Q: What does r2SCAN+U give for Fe$_{2}$OF$_{3}$ (Amm2)?
A: The electric field gradient (EFG) V$_{zz}$ at oxygen nuclei is -4.73 ×10²¹ V/m², the electric field gradient asymmetry η at the oxygen nucleus is 0.03, the magnitude of C$_{Q}$(O) is 2.93 MHz and the O NQR frequency ν$_{NQR}$ (highest line) is 0.879 MHz.

Q: What does r2SCAN+rVV10 give for CaGeN$_{2}$(101) on a SrAl$_{4}$O$_{7}$(100) substrate?
A: The W$_{sep}$ is 1.86 J/m2, the shortest nearest-neighbour distance across the interface is 1.91 Å and the interfacial dipole shift is -0.04 eV.

Task: estimate the r2SCAN result for BaCu5Si2 (Immm).
Answer: reflectivity at 450 nm 41 %, reflectivity at 550 nm 42 %, reflectivity at 633 nm 46 % and reflectivity at 650 nm 47 %

Task: estimate the r2SCAN result for Sc$_{2}$ZnIn (Fm$\bar{3}$m).
Answer: shear modulus μ 37.8 GPa, Young's modulus E 97.4 GPa, Poisson's coefficient ν 0.29, density ρ 5.48 g cm⁻³, bulk modulus 77.1 GPa and elastic anisotropy index Aᵁ 3.8